First-principles data

Pt₃O₄ (Pm3̄n, No. 223) / r²SCAN / ε_2 at 3 eV excluding the intraband (Drude) term: 6.3 / ε_2 at 5 eV excluding the intraband (Drude) term: 5.6
Nb₂Mn (I4/mmm, No. 139) / r²SCAN / ε_2 at 3 eV excluding the intraband (Drude) term: 23 / ε_2 at 5 eV excluding the intraband (Drude) term: 15
Zn2Sn2As3N (C2) / r²SCAN / ε_2 at 3 eV excluding the intraband (Drude) term: 8.4 / ε_2 at 5 eV excluding the intraband (Drude) term: 13
AuTaS₂ (P6₃/mmc, No. 194) / r²SCAN / ε_2 at 0.5 eV excluding the intraband (Drude) term: 0.00 / ε_2 at 0.75 eV excluding the intraband (Drude) term: 1.5 / ε_2 at 1 eV excluding the intraband (Drude) term: 7.7 / ε_2 at 1.25 eV excluding the intraband (Drude) term: 9.6 / ε_2 at 1.5 eV excluding the intraband (Drude) term: 9.1 / ε_2 at 2 eV excluding the intraband (Drude) term: 13
ZrTi₄Ni₂ (Cmmm, No. 65) / r²SCAN / ε_2 at 3 eV excluding the intraband (Drude) term: 14 / ε_2 at 5 eV excluding the intraband (Drude) term: 7.4
BaLaMg10 (Pmmm) / r²SCAN / ε_2 at 3 eV excluding the intraband (Drude) term: 7.7 / ε_2 at 5 eV excluding the intraband (Drude) term: 1.8
CoPt₃ (C2/m, No. 12) / r²SCAN / ε_2 at 0.5 eV excluding the intraband (Drude) term: 115 / ε_2 at 0.75 eV excluding the intraband (Drude) term: 69 / ε_2 at 1 eV excluding the intraband (Drude) term: 59 / ε_2 at 1.25 eV excluding the intraband (Drude) term: 48 / ε_2 at 1.5 eV excluding the intraband (Drude) term: 36 / ε_2 at 2 eV excluding the intraband (Drude) term: 24
Ti₂RhPtCu₂Al₂ (P4̄m2, No. 115) / r²SCAN / ε_2 at 3 eV excluding the intraband (Drude) term: 12 / ε_2 at 5 eV excluding the intraband (Drude) term: 12
Ca4ZrPd5 (P4/mmm) / r²SCAN / ε_2 at 3 eV excluding the intraband (Drude) term: 5.4 / ε_2 at 5 eV excluding the intraband (Drude) term: 5.9
LaPtAs (P63/mmc) / r²SCAN / ε_2 at 3 eV excluding the intraband (Drude) term: 13 / ε_2 at 5 eV excluding the intraband (Drude) term: 8.8
HfRhIrCu (Pmmm, No. 47) / r²SCAN / ε_2 at 3 eV excluding the intraband (Drude) term: 25 / ε_2 at 5 eV excluding the intraband (Drude) term: 12
LiPaNi4 (F-43m) / r²SCAN / ε_2 at 3 eV excluding the intraband (Drude) term: 18 / ε_2 at 5 eV excluding the intraband (Drude) term: 9.3
CaY₄Sb₅ (Immm, No. 71) / r²SCAN+rVV10 / ε_2 at 0.5 eV excluding the intraband (Drude) term: 20 / ε_2 at 0.75 eV excluding the intraband (Drude) term: 14 / ε_2 at 1 eV excluding the intraband (Drude) term: 13 / ε_2 at 1.25 eV excluding the intraband (Drude) term: 14 / ε_2 at 1.5 eV excluding the intraband (Drude) term: 11 / ε_2 at 2 eV excluding the intraband (Drude) term: 7.8
Ba2CuZn7 (P-4m2) / r²SCAN / ε_2 at 0.5 eV excluding the intraband (Drude) term: 59 / ε_2 at 0.75 eV excluding the intraband (Drude) term: 46 / ε_2 at 1 eV excluding the intraband (Drude) term: 40 / ε_2 at 1.25 eV excluding the intraband (Drude) term: 33 / ε_2 at 1.5 eV excluding the intraband (Drude) term: 26 / ε_2 at 2 eV excluding the intraband (Drude) term: 15